First-principles data

film of orthorhombic KAs(001) on cubic silicon(111) by r2SCAN+rVV10 -> shortest distance across the interface 2.61 Å
film of orthorhombic palladium monosilicide (111) on cubic boron phosphide (110) by r2SCAN+rVV10 -> shortest distance across the interface 2.01 Å, interfacial dipole shift -0.621 eV
Pm-3m NdZn(110) on Cm AlGa3N4(010) [wurtzite (11-20)] by r2SCAN+rVV10 -> shortest distance across the interface 2.08 Å, interfacial dipole shift -0.83 eV
film of orthorhombic Sr$_2$In$_2$O$_5$(100) on hexagonal copper scandium oxide (11$\bar{2}$2) by r2SCAN+rVV10 -> shortest distance across the interface 1.84 Å